{"compound": "perovskite YGaO3", "space_group": "Pnma", "system": "(001) surface, 10.5 Å film", "method": "DFT (LDA)", "remark": "doubtful: it includes the strain energy of another functional's geometry", "surface energy γ [J m-2]": 1.74}
{"compound": "MnSO4", "space_group": "Cmcm", "method": "r2SCAN+U", "mean force-constant self-term for Mn [N/m]": 126, "mean force-constant self-term for S [N/m]": 1236, "mean force-constant self-term for O [N/m]": 362}